First-principles data

Compound	Space group	Theory	Volume-normalized absorption cross section of a small nanosphere in water (400–700 nm) [μm²/μm³]	Volume-normalized absorption cross section of a small nanosphere in water (700–1350 nm) [μm²/μm³]
Hf2RhIrGe2	Pmc21, #26	DFT-r2SCAN	12	3.6
MgRh2Si	P4/mmm, #123	DFT-r2SCAN	18	5.9